Calculated properties

BiScO₄ (P2/c)
functional: DD-RSH-CAM with spin-orbit coupling
theoretical DD-RSH-CAM Eg(min. direct) − Eg(fundamental): 0.05 eV

ordered AgGaSe₁.₅S₀.₅ (C2)
functional: DD-RSH-CAM with spin-orbit coupling
theoretical DD-RSH-CAM Eg(min. direct) − Eg(fundamental): 0.00 eV